DFT results

Compound & Space group & Method & Result \\
\hline
Cu$_2$NiZn & #119 & DFT-r2SCAN & cell volume (8 atoms) 92.16 Å³ \\
NNbTa & #129 & HISS+SOC & volume of the conventional unit cell (6 atoms) 77.43 Å³ \\
HfTaSi2C4 & P3m1 & DFT-r2SCAN & unit cell volume 101.3 Å³; number of atoms in the cell 8 \\
lautite (CuAsS) & Pnma & DFT (LDA) & unit cell volume 222.3 Å³; number of formula units Z 4; volume per atom 18.52 Å³ \\
Al2Ni & I4/mcm & DFT-PBEsol & unit-cell volume (Z = 4) 163.5 Å³ \\
B$_2$IrNiSr & #119 & DFT-PBEsol & conventional cell volume (10 atoms) 145.2 Å³ \\
Cs2Sn2O3 & R-3m & DFT-r2SCAN & unit cell volume (hexagonal axes) 551.2 Å³; number of atoms in the cell 21 \\
Li$_2$S$_3$Si & #9 & SevenNet-0 (machine-learned potential) & cell volume (24 atoms) 483.1 Å³ \\
SO$_3$ (sulfur trioxide) & #14 & PET-OMat-S+D3(BJ) (machine-learned potential) & conventional cell volume (Z = 4) 216.6 Å³ \\
TaZr & #123 & DFT (LDA) & unit cell volume (2 atoms) 38.19 Å³ \\
As$_2$FeHfZr$_5$ & #38 & PET-OMat-S (machine-learned potential) & unit cell volume 348.0 Å³; number of formula units Z 2 \\
AlCdLiP$_2$ & #115 & DFT-r2SCAN & cell volume V (5 atoms) 96.00 Å³ \\